rVV10 gives AsBrCl2 (P1) (at 8 GPa) a lowest q = 0 optical phonon frequency ν_opt (minus sign if imaginary) of 72.34 cm-1.
r²SCAN gives N2O3Ti3 (Cm) a low-frequency dielectric constant of 39.
r2SCAN+rVV10 gives R-3m NaScO2(10-14) grown on I4/mmm Ba2ZrS4(001) an ideal work of separation (W_sep) of 0.505 J m⁻², a shortest film–substrate distance of 2.62 angstrom and an interface dipole of -0.212 eV.
r²SCAN gives CaO3Sn (P2_1/c) (remark: without LO-TO splitting) a top zone-centre optical mode of 685 cm-1.
r2SCAN0 predicts that O2Sr (Cmcm) has a calculated energy band gap of 5.4 eV.
SevenNet-0 (machine-learned potential) predicts that an AsHfPd(10-10) slab (P-62m) (11.5 Å thin film) has a surface energy σ of 1.0 J m⁻².
r2SCAN+rVV10 gives Cl6TaTl (C2/c) an electron band mass of 1.70 m_0.
r2SCAN+rVV10 predicts that Cs2PaPr2Se6 (C2/m) has a separation of the two highest valence bands in the VBM spin channel of 1.77 eV and a depth of the opposite-spin valence-band top below the VBM of 1.80 eV.
GGA-PBEsol predicts that GeS8Sn3 (C2) has a m_h* (harmonic average over directions) of 0.611 m_0, a modulus of rigidity (Hill average) of 8.24 GPa, a Young's modulus E in the Hill approximation of 20.74 GPa, a frequency of the highest optical mode at Γ in the computed cell of 390.8 cm-1, a mixing enthalpy with respect to I-42d GeS2 and I-42d SnS2 of -0.815 meV per atom and a Poisson's ratio from the Hill-averaged bulk and shear moduli of 0.259.
r²SCAN gives GeIr2Ti (I4/mmm) an average interband contribution to Im(ε) in the 800–2500 nm range of 30.
r²SCAN gives B2O6SrZr (R-3) (for T = 300 K) a phonon thermal conductivity in the a direction inside one 100 nm grain of 4.0 W/(m·K), a κ_L along b in a single 100 nm grain of 4.0 W/(m·K) and a lattice contribution to the thermal conductivity along c within one grain of size 100 nm of 2.5 W/(m·K).
r²SCAN gives the (010) surface of SrCaTi2O6 (Pmc21) (ending in 2 O over O) an average surface stress (f_xx + f_yy)/2 (positive in tension) of 1.0 N/m.
SevenNet-0+D3(BJ) (machine-learned potential) gives F4La2S2Sr (I4/mmm) (remark: without LO-TO splitting) a top zone-centre optical mode of 347 cm-1.
r2SCAN+rVV10 with HSE06 band edges predicts that Fm-3m Rb2O(110) on top of Pm-3m Ca3SnO(110) has a barrier height for holes going from the film to the substrate of -3.12 eV and a barrier height for electrons going from the substrate to the film of -0.610 eV.
r²SCAN predicts that La5SbZn2 (I4/mcm) has a Sb quadrupolar coupling constant C_Q (absolute value) of 184 MHz and a highest NQR transition frequency for Sb of 55.1 MHz.
BEEF-vdW gives AlW2 (P-3m1) a lowest q = 0 optical phonon frequency ν_opt (minus sign if imaginary) of 148.9 cm-1.
r²SCAN predicts that BiNbO6Ti (P-31c) has a 6s orbital population per Bi atom (occupied states) of 1.8, a Bi 6s-band center vs. VBM (occupied states) of -8.73 eV, a 6p orbital population per Bi atom (occupied states) of 1.1, a Bi 6p-band center vs. VBM (occupied states) of -4.86 eV, a 3d orbital population per Ti atom (occupied states) of 1.9 and a Ti 3d-band center vs. VBM (occupied states) of -4.27 eV.
r2SCAN+U gives cubic perovskite O3PbV an electric field gradient V_zz at Pb of 0.00 ×10²¹ V/m², an electric field gradient V_zz at V of 0.00 ×10²¹ V/m², an electric field gradient V_zz at O of 2.50 ×10²¹ V/m², an O quadrupolar asymmetry parameter η_Q of 0.00, an O quadrupolar coupling constant C_Q (absolute value) of 1.55 MHz and a highest NQR transition frequency for O of 0.465 MHz.
r²SCAN gives Au2CaPd6 (P4_2/mnm) a C_abs/V of a small sphere in water (400–700 nm) of 20 μm²/μm³ and a C_abs/V of a small sphere in water (700–1350 nm) of 5.5 μm²/μm³.
r2SCAN+rVV10 predicts that NiPtTe4 (P2/m) has an average QTAIM charge of Ni of 0.09 e, an average QTAIM charge of Pt of -0.46 e and an average QTAIM charge of Te of 0.09 e.
r²SCAN predicts that BLaRh3Sn (Cmcm) has an average QTAIM charge of La of 1.60 e, an average QTAIM charge of Rh of -0.67 e, an average QTAIM charge of Sn of 0.25 e and an average QTAIM charge of B of 0.16 e.
r2SCAN with spin–orbit coupling gives O14P4Rh2Sr (P-1) a S (undoped, τ ∝ 1/DOS, 900 K) of -796 μV/K.
r²SCAN gives CuNb3Pd2 (P4/mmm) a Cu quadrupolar coupling constant C_Q (absolute value) of 14.1 MHz and a highest NQR transition frequency for Cu of 7.06 MHz.
r²SCAN predicts that Rb2KPdCl5F (Cm) has a length of lattice vector a of 9.435 angstrom, a lattice constant b of 11.10 angstrom, a lattice parameter c of 6.756 angstrom, a mass per unit volume of 3.113 g/cc, a mean nearest-neighbor separation of 2.477 angstrom and a β (conventional cell) of 129.4 °.
r²SCAN gives a Co5Sb5V4(110) slab (I-4) (outermost layer Co, subsurface VSb) a workfunction of 4.3 eV.
HSE06 gives Al2As4Sr3 (Pnnm) a calculated energy band gap of 1.3 eV.
r2SCAN+rVV10 gives an In4Mg3(151) slab (Cmmm) a workfunction of 3.9 eV.
HSE06 gives In at the Cd position in CaCdSe4Sn2 (P2/m) a (+/0) level relative to the valence band maximum of 0.27 eV and a (+/0) level's depth below the conduction band minimum of 0.00 eV.
r2SCAN+rVV10 predicts that CoMn3Si4 (R3) has a V/N of 11 Å³ per atom.
r2SCAN+U gives Na4NiO6Te (P-1) a ⟨μ_spin(Ni)⟩ including induced moments of 2 μ_B.
HSE06 predicts that GeOs4Si3 (R3) has a calculated energy band gap of 1.1 eV.
r2SCAN+rVV10 gives Nb2NiS4Se2 (C2/m) a calculated monolayer band gap of 0.00 eV.